Calculated properties

trigonal LuCuS2 (P3m1) by r²SCAN → unit cell volume 77.72 Å³, number of atoms in the cell 4, volume per atom 19.43 Å³
La2NiP (Pnma) by r²SCAN → unit cell volume 377.6 Å³, number of formula units Z 4, volume per atom 23.60 Å³
MgSiN2 (R3m) by PBE+D3 → unit cell volume (hexagonal axes, 12 atoms) 130.3 Å³
monoclinic IrCoSi2 (P2_1) by PET-OMAD-S (machine-learned potential) → unit cell volume (8 atoms) 95.72 Å³
tetragonal EuLuSb (I4/mmm) by r²SCAN → unit cell volume (12 atoms) 362.8 Å³
monoclinic Nb2O3I4 (P2_1/m) by r2SCAN+rVV10 → unit cell volume (Z = 2) 461.7 Å³
hexagonal TaRu2 (P-6m2) by LDA → unit cell volume (6 atoms) 87.16 Å³, volume per atom 14.53 Å³
tetragonal Pd2TiBO5 (P4/nmm) by r²SCAN → unit cell volume (Z = 2) 189.7 Å³, volume per atom 10.54 Å³
monoclinic AlGaNSb (Pc) by PBE → unit cell volume 298.7 Å³, number of formula units Z 4
tetragonal CaRhP (I4_1md) by r²SCAN → unit cell volume 228.5 Å³, number of atoms in the cell 12
rutile TiO2 by GFN1-xTB (tight binding) → unit cell volume (Z = 2) 55.61 Å³
trigonal SnGeSi4 (P3m1) by LDA → unit cell volume 262.7 Å³, number of formula units Z 2, volume per atom 21.89 Å³
trigonal HfNbSe4 (P-3m1) by r2SCAN+rVV10 → unit cell volume (12 atoms) 283.7 Å³
tetragonal MgC2 (P4_2/mnm) by r2SCAN+rVV10 → unit cell volume 75.51 Å³, number of formula units Z 2, volume per atom 12.59 Å³
Sr3Mg7Zn4 (C2/m) by r²SCAN → unit cell volume 704.2 Å³, number of formula units Z 2
Ba4SSe3 (R-3m) by PET-MAD-S 1.6 (machine-learned potential) → unit cell volume (hexagonal axes) 855.0 Å³, number of formula units Z 3
baddeleyite-type NbNO by HSE06 → unit cell volume (12 atoms) 126.7 Å³, volume per atom 10.55 Å³
orthorhombic Be2GeSiN4 (Pmn2_1) by HSE06 → unit cell volume 138.7 Å³, number of formula units Z 2
NaTh4Se5 (I4/mmm) by r²SCAN → unit cell volume 520.0 Å³, number of formula units Z 2, volume per atom 26.00 Å³
LiCl (P63mc) by PET-OMAD-S+D3(BJ) (machine-learned potential) → unit cell volume 76.62 Å³, number of atoms in the cell 4
monoclinic Ti3SiO8 (P2_1/c) by HSE06 → unit cell volume (Z = 2) 231.4 Å³
tetragonal Ba10MgCd (I4/mmm) by PBEsol → unit cell volume 1232 Å³, number of formula units Z 2
tetragonal ErRhIrSi2 (P4/nmm) by PBE → unit cell volume 166.0 Å³, number of formula units Z 2
hexagonal W4Ni3 (P6/mmm) by vdW-DF3-opt1 → unit cell volume (Z = 1) 93.54 Å³